DFT results

| compound | symmetry | system | theory | class margin from G₀W₀ quasiparticle energies [eV] | signed inversion gap at the G0W0 level (negative when bands are inverted) [eV] |
|---|---|---|---|---|---|
| tetragonal In4CdSb4S | I-4 | start: HSE06 | G0W0 from HSE06 with spin-orbit coupling | 0.38 | 0.38 |